Computed values

Within r2SCAN+U, ULiNa2Br6 [P2_1/c] is found to have a μ_0M_s of 0.12 T.
IrAl4 [R-3m] was studied in HSE06, where its enthalpy of formation equals -0.32 eV atom⁻¹.